Simulation summary

## N6 Ti5 Zr1 [P4/mmm], neutral N<sub>i</sub>, vs. pure elements, 48 atoms/cell
PET-OMAD-S (machine-learned potential) results
formation energy E<sub>f</sub>: 3.2 eV

## Br2 Cl1 Si1 [C2/m]
strained cells' stresses (r2SCAN+rVV10) results
longitudinal elastic modulus (AMSET input): 16 GPa

## Ga1 N4 P1 Zn2 [I-4]
PET-OMAD-S (machine-learned potential) results
lowest zone-center optical phonon frequency (negative if imaginary): 161.4 cm⁻¹

## Ag1 S4 Sn1 Ti1 [Imma]
r²SCAN results
shortest Ti–S distance: 2.43 angstrom
shortest Ag–S distance: 2.49 angstrom
shortest Sn–S distance: 2.62 angstrom

## Cs1 Ga1 S3 [P2<sub>1</sub>/c]
r2SCAN+rVV10 results
ΔE<sub>hull</sub>: 13 meV atom⁻¹
cohesive energy (E<sub>coh</sub>): 3.62 eV/atom
crystal density: 3.51 g/cm^3

## Mg2Cu3Zn [R-3m], spin-orbit: if heavy
r²SCAN results
ρ(300 K) for 8 nm × 8 nm wire (r2SCAN, SOC-corrected where applicable): 13.7 μΩ·cm

## CaRu2SiGe [I4mm], on the lattice of CaCo2SiGe
HISS results
N(E) within ~0.2 eV of E<sub>F</sub>: 0.320 states/eV per atom

## Al1 B6 O18 Sr6 Y1 [R-3]
r²SCAN results
VBM shift per unit temperature at 300 K excluding lattice expansion: 0.67 meV/K
zero-point renormalization of the valence band maximum at fixed lattice parameters: 542 meV
VBM renormalization at 300 K without thermal expansion: 666 meV

## RuB<sub>4</sub> (ruthenium tetraboride) [Pmmn], (110) facet
r2SCAN+rVV10 results
work function Φ: 5.4 eV

## pyrochlore thulium titanate, Mn<sub>Ti</sub>
r2SCAN with HSE06 band edges results
remark: further charges may be stable
ZPL for capture of a valence-band hole (initial charge state -1): 3.04 eV
structural relaxation energy after a defect of charge -1 captures a hole: 1.00 eV
average vibrational quantum for hole capture by a center of charge -1: 73 meV
Huang–Rhys factor (lower bound) for hole capture in the -1 charge state: 13.7
classical hole capture barrier (q = -1): 1.04 eV
PL peak position for radiative hole capture by the -1 charge state: 2.04 eV

## Co1 Rh2 Ti3 [P4/mmm]
PBEsol results
lowest zone-center optical phonon frequency (negative if imaginary): 71.40 cm⁻¹

## Ce2 Rb2 Te5 [Cmce]
r2SCAN+rVV10 results
principal component of the electric field gradient at the rubidium site: -2.65 ×10²¹ V/m²
Rb quadrupolar asymmetry parameter η<sub>Q</sub>: 0.85
Rb quadrupolar coupling constant C<sub>Q</sub> (absolute value): 8.54 MHz
highest ν<sub>NQR</sub>(Rb): 4.75 MHz

## Cu2BeSiS4 [I-42m]
r²SCAN results
bulk modulus B<sub>0</sub>: 94 GPa

## Al9 Mn3 Si1 [P6<sub>3</sub>/mmc]
r²SCAN results
remark: metallic, and in good metals electrons carry most of the heat
K/G: 1.45
longitudinal speed of sound: 7.58 km/s
transverse sound velocity: 4.55 km/s
average speed of sound: 5.03 km/s
Debye temperature θ<sub>D</sub>: 618 K
κ<sub>min</sub>: 1.6 W m⁻¹ K⁻¹

## Al3 Hf2 Ni1 [R-3m]
r²SCAN results
Hf-site μ<sub>spin</sub> magnitude (incl. SOC): 0.26 μ_B
Ni-site μ<sub>spin</sub> magnitude (incl. SOC): 0.38 μ_B

## Cl6 Cs1 K2 Na3 [C2/m]
r2SCAN+rVV10 results
average volume per atom: 27 Å^3/atom